Simulation summary

Formula, Symmetry, Case, Method, Remark, Result
Sc6PdIn2, No. 189, -, DFT-r2SCAN, -, Im ε_inter at ħω = 3 eV 10; Im ε_inter at ħω = 5 eV 6.6
MgCuSn2As4, I-4, -, r2SCAN+rVV10, -, "abs. cross section per particle volume (small sphere in water, 400–700 nm) 11 μm²/μm³; abs. cross section per particle volume (small sphere in water, 700–1350 nm) 8.5 μm²/μm³"
Ba2SrP2O6, C2/m, -, TASK, -, calculated VBM–CBM gap 0.85 eV
Ni3TiSb2(PO4)6, No. 146, -, r2SCAN+U, -, V/N 12.5 Å³ per atom
pyrite-type palladium diarsenide, -, -, isotropic Eliashberg theory in PBEsol, -, isotropic Migdal–Eliashberg critical temperature 0.0 K
ordered Sc0.375In0.375Ga0.25N, No. 8, "neutral In_Ga (5-fold site), 48-atom simulation cell", DFT-HSE06, -, calculated maximum gap around the Fermi energy 2.303 eV; calculated occupied-unoccupied gap 2.303 eV
Si(110) with a NbAu2 overlayer, -, -, r2SCAN with HSE06 band edges, this method failed its lab check, electron Schottky barrier 0.60 eV; hole Schottky barrier 0.52 eV
AgAu5Ga2, No. 71, -, DFT-r2SCAN, -, real part ε1 of the complex permittivity for 633 nm light -17; imaginary part of the dielectric constant at a wavelength of 633 nm 13